Computed values

Ba2SrTeO6 in R-3 by r2SCAN meta-GGA → wavenumber of the most intense infrared band 636 1/cm, integrated intensity of the strongest infrared absorption band 1673 km/mol, total integrated IR intensity 6565 km/mol, highest longitudinal-optic (LO) polar mode frequency 712 1/cm
Ca2MnAs2 in Cmc21 by r²SCAN and PBEsol+U → wavenumber of the most intense infrared band 199 1/cm, integrated intensity of the strongest infrared absorption band 401 km/mol, total integrated IR intensity 1568 km/mol, highest longitudinal-optic (LO) polar mode frequency 264 1/cm
Ag1 Na2 Sb1 in Cmcm by r²SCAN+rVV10 and r²SCAN → wavenumber of the most intense infrared band 165 1/cm, integrated intensity of the strongest infrared absorption band 127 km/mol, total integrated IR intensity 548 km/mol, highest longitudinal-optic (LO) polar mode frequency 218 1/cm
Hf1 Se3 Tl2 in P2₁/m by r²SCAN+rVV10 and r²SCAN → wavenumber of the most intense infrared band 103 1/cm, integrated intensity of the strongest infrared absorption band 542 km/mol, total integrated IR intensity 1678 km/mol, highest longitudinal-optic (LO) polar mode frequency 217 1/cm
CaAg2SiSe4 in I222 by r²SCAN+rVV10 and r²SCAN → wavenumber of the most intense infrared band 404 1/cm, integrated intensity of the strongest infrared absorption band 395 km/mol, total integrated IR intensity 1935 km/mol, highest longitudinal-optic (LO) polar mode frequency 425 1/cm
Ag1 Ba1 La1 O3 in P2₁/m by r2SCAN meta-GGA → wavenumber of the most intense infrared band 181 1/cm, integrated intensity of the strongest infrared absorption band 873 km/mol, total integrated IR intensity 3844 km/mol, highest longitudinal-optic (LO) polar mode frequency 601 1/cm
As2 Mo1 O9 Rb2 in P1̄ by r2SCAN meta-GGA → wavenumber of the most intense infrared band 766 1/cm, integrated intensity of the strongest infrared absorption band 1814 km/mol, total integrated IR intensity 8606 km/mol, highest longitudinal-optic (LO) polar mode frequency 979 1/cm
C18H18CoN4O6 in P-1 by r²SCAN+rVV10 and HSE06 → wavenumber of the most intense infrared band 3332 1/cm, integrated intensity of the strongest infrared absorption band 3104 km/mol, total integrated IR intensity 16574 km/mol, highest longitudinal-optic (LO) polar mode frequency 3577 1/cm
Cu4 La4 O4 S1 Se3 in P4mm by r2SCAN meta-GGA → wavenumber of the most intense infrared band 304 1/cm, integrated intensity of the strongest infrared absorption band 5388 km/mol, total integrated IR intensity 10791 km/mol, highest longitudinal-optic (LO) polar mode frequency 545 1/cm
cation-ordered rock-salt Li₃NbO₄ by r2SCAN meta-GGA → wavenumber of the most intense infrared band 258 1/cm, integrated intensity of the strongest infrared absorption band 2037 km/mol, total integrated IR intensity 6347 km/mol, highest longitudinal-optic (LO) polar mode frequency 830 1/cm
Ba3 Fe2 O9 Ti1 in P6₃mc by r²SCAN+U and HSE06 → wavenumber of the most intense infrared band 209 1/cm, integrated intensity of the strongest infrared absorption band 4459 km/mol, total integrated IR intensity 18607 km/mol, highest longitudinal-optic (LO) polar mode frequency 775 1/cm
Ag1 Al3 As2 Se2 in P4̄m2 by r2SCAN meta-GGA → wavenumber of the most intense infrared band 351 1/cm, integrated intensity of the strongest infrared absorption band 1098 km/mol, total integrated IR intensity 2305 km/mol, highest longitudinal-optic (LO) polar mode frequency 405 1/cm